Calculated properties

Sr2Sn (Pnma, no. 62); PET-OMAD-S (machine-learned potential); frequency of the lowest Γ-point optical mode (negative values denote imaginary frequencies): 48.85 cm-1
AlReO4 (C2/m); DFT (PBE); total magnetic moment per atom: 0.0 Bohr magnetons per atom